r2SCAN predicts that Lu2TiO5 (Ama2) has a net moment of 0.00 μB/formula unit.
revTPSS predicts that Ti5BAs3 (P63/mcm) has a M_tot of 0.00 μB per formula unit.
r2SCAN predicts that Pr4Mg3Rh2 (P2/m, monoclinic) (remark: 4f moments left out) has a total spin moment per formula unit of 0.00 μB.
r2SCAN predicts that CaPb16Zn3Ti4Nb8O48 (Cm, monoclinic) has a total spin moment per formula unit of 0.00 μB.